P2/c NiWO4(120) on P3221 SiO2(10-10); r2SCAN+rVV10 with HSE06 band edges; valence offset (film less substrate): 1.16 eV; conduction offset (film less substrate): -2.82 eV
I4/mmm Na2HgO2(110) on F-43m ZnSe(110); r2SCAN+rVV10 with HSE06 band edges; valence offset (film less substrate): -1.63 eV; conduction offset (film less substrate): -1.18 eV
film of Mg2Ge (111) on Th3N4 (0001); r2SCAN+rVV10 with HSE06 band edges; valence offset (film less substrate): 1.60 eV; conduction offset (film less substrate): -0.22 eV
I41/amd LuPO4(110) on Ibam SiSe2(100); r2SCAN+rVV10 with HSE06 band edges; valence offset (film less substrate): -2.24 eV; conduction offset (film less substrate): 3.40 eV
Fm-3m Cs2ZrCl6(111) on P63mc ZnS(10-10) [4H polytype]; r2SCAN+rVV10 with HSE06 band edges; valence offset (film less substrate): -2.44 eV; conduction offset (film less substrate): -0.958 eV
P4/mmm K2PtCl4(001) on Fm-3m KCl(100); r2SCAN+rVV10 with HSE06 band edges; valence offset (film less substrate): 1.61 eV; conduction offset (film less substrate): -1.91 eV
P4mm PbTiO3(100) on P-4m2 HgCdTe2(100) [zincblende (110)]; r2SCAN+rVV10 with HSE06 band edges; valence offset (film less substrate): -1.57 eV; conduction offset (film less substrate): 0.853 eV
film of Ba2ZrS4 (001) on Zr3GeO8 (001); r2SCAN+rVV10 with HSE06 band edges; valence offset (film less substrate): 2.22 eV; conduction offset (film less substrate): -2.14 eV